Computed values

compound, space group, case, experimental value, functional, CBM depth below vacuum [eV]
MoO3, R3c, "(11-20) surface, ending in 2 O over O, from the bulk band edges", MoO3 (Pnma): surface electron affinity 6.4 eV, DFT-HSE06, 6.01
Se4Te2Zr3, #12, "atomically thin sheet, 2 layers", -, r2SCAN+D3(BJ), 5.09